With r2SCAN, we obtain for K2UOS3 [Pnma] a Raman shift of the strongest line above 50 cm⁻¹ of 371 cm-1, a Raman efficiency of the most intense line above 50 cm⁻¹ of 2137.4 10⁻⁹ per cm and steradian, a combined scattering efficiency of all Raman peaks above 50 cm⁻¹ (longitudinal optical phonons omitted) of 4552.7 10⁻⁹ per cm and steradian, an integrated intensity of the strongest Raman mode normalized to the total spectral area of 47 % and a highest Γ-point phonon frequency without LO–TO splitting of 740 cm-1.